{"compound": "AlB2O6Y", "space_group": "R-3", "method": "r2SCAN meta-GGA", "enthalpy of formation [eV/atom]": -3.16}
{"compound": "CeH5Mn", "space_group": "Cmcm", "method": "r2SCAN meta-GGA", "zz component of the Mn electric-field-gradient tensor in its principal axis system [×10²¹ V/m²]": 11.1, "Mn quadrupolar asymmetry parameter ηQ": 0.23, "abs(CQ) for Mn [MHz]": 88.3, "maximum manganese nuclear quadrupole resonance (NQR) frequency [MHz]": 26.2}
{"compound": "ScNaTe2", "space_group": "P-3m1", "method": "r2SCAN meta-GGA", "isotropic average of the lattice thermal conductivity tensor at room temperature [W/(m K)]": 3.014, "300 K lattice thermal conductivity (LTC) transverse to the c axis [W/(m K)]": 3.821, "average κL at room temperature (isotopically pure) [W/(m K)]": 3.075}
{"compound": "N11Si6Y3", "space_group": "P4bm", "system": "start: r²SCAN", "method": "G0W0 from r²SCAN", "minimum over k of Ec(k) − Ev(k) in r2SCAN-based G0W0 [eV]": 4.86, "Eg,dir − Eg (G0W0 on r2SCAN) [eV]": 0.05}